Simulation summary

- antifluorite K2O (Fm-3m): DSH calculated band gap Eg 4.78 eV
- CsMgPuF6 (Imma, #74): DFT-r2SCAN magnetic moment per atom 0.56 Bohr magnetons per atom
- fresnoite-type Cs2V3O8: r2SCAN+U bulk-to-shear modulus ratio 2.00, longitudinal speed of sound 4.38 km s⁻¹, shear wave velocity 2.40 km s⁻¹, Debye velocity 2.67 km s⁻¹, Debye temperature 300 K, amorphous limit of the lattice thermal conductivity 0.73 W/m·K
- ScBiAl2O6 (R3, #146): DFT (LDA) enthalpy of formation -3.02 eV atom⁻¹
- ordered HgS0.5Se0.5 (P-4m2, #115), constrained to the Cd2SSe lattice: DFT-PBEsol lowest Γ-point phonon frequency excluding acoustic modes (imaginary reported as negative) 11.18 cm⁻¹
- AgYTe2(100) [P-42_1m] covered by MgCl2(0001) [P-3m1]: r2SCAN+rVV10 with HSE06 band edges valence band step from AgYTe2 to MgCl2 -3.09 eV, conduction band step from AgYTe2 to MgCl2 2.47 eV
- I4/mmm In(101) on Pm-3m LaCd(100): r2SCAN+rVV10 work per unit area to separate the interface into two free surfaces 2.00 J m-2, minimum atom–atom distance between film and substrate 3.25 Å, junction contact potential 1.20 eV
- Ba3W2O9 (R-3c, #167): DFT-r2SCAN (remark: without LO-TO splitting) highest optical phonon frequency at Γ 861 cm⁻¹
- Ag5Sb39Se56 glass (at.%): r2SCAN+rVV10 (remark: a learned potential made the glass) mean Born charge of Ag 1.02 e, mean Born charge of Sb 2.97 e, mean Born charge of Se -2.16 e
- Hf(BH4)4 (P-43m, #215): r2SCAN+rVV10 distance to the convex hull 0.0 meV/atom, crystal binding energy relative to isolated atoms 3.50 eV atom⁻¹, ρ 2.09 g/cm3, formation energy with SOC -0.197 eV atom⁻¹; vs expt.: density 1.85 g/cm³
- Ag3AlSn (P2_1/m, #11): DFT-r2SCAN calculated fundamental gap including spin–orbit effects 0.00 eV
- Mg4TeSe2S (P-4m2, #115), F atom occupying a Te lattice site (F_Te), at the defect's most favorable μ limit: r2SCAN+rVV10 with HSE06 band edges formation energy in the +1 charge state with the Fermi level at the valence band maximum -0.46 eV, formation energy in the 0 charge state with the Fermi level at the valence band maximum 1.27 eV, formation energy in the -1 charge state with the Fermi level at the valence band maximum 3.63 eV